DFT results

compound; space group; functional; volume per atom [Å³ per atom]
rhombohedral LaPt4Al3; R-3m, No. 166; DFT (LDA); 17.1